DFT results

Within r2SCAN meta-GGA, AgCu2S4Sb (I-42m) is found to have a directionally averaged linear thermal expansion coefficient αL at 100 K of 5.0 ppm/K, a directionally averaged linear thermal expansion coefficient αL at 200 K of 9.3 ppm/K, a directionally averaged linear thermal expansion coefficient αL at 300 K of 10.6 ppm/K, a directionally averaged linear thermal expansion coefficient αL at 400 K of 11.2 ppm/K, a directionally averaged linear thermal expansion coefficient αL at 500 K of 11.5 ppm/K and a directionally averaged linear thermal expansion coefficient αL at 700 K of 11.7 ppm/K.
Within HSE06 hybrid DFT, F6MgNaTl (P42nm) is found to have a calculated Eg (direct) of 5.57 eV, a calculated Eg (with SOC) of 5.44 eV and a calculated minimum direct band gap with spin-orbit coupling of 5.55 eV.